| compound | symmetry | theory | result |
|---|---|---|---|
| AlB2-type yttrium diboride | - | HSEsol | cell volume (3 atoms) 35.49 Å³ |
| As2GaNi8 | C2/m, #12 | DFT (r2SCAN) | cell volume 254.8 Å³; number of formula units Z 2 |
| K3NaTe2 | P-4m2, #115 | optB88-vdW | unit-cell volume 250.9 Å³; number of formula units Z 1 |
| ScTe2Tl | R-3m, #166 | DFT (r2SCAN) | unit cell volume (hexagonal axes, Z = 3) 382.3 Å³ |
| Rh2Ir4In7Sn | Pm | DFT (PBEsol) | unit-cell volume 283.4 Å³; number of atoms in the cell 14 |
| Ba2SrGaO | P4/mmm | BLYP | unit cell volume 162.5 Å³; number of formula units Z 1; volume per atom 32.49 Å³ |
| Mn2RuGaN | P4/mmm | rMS-RPBEl | volume of the unit cell (Z = 1) 60.71 Å³ |
| CdNa2O4Sn | P2/m, #10 | DFT (r2SCAN) | volume of the unit cell (8 atoms) 99.84 Å³ |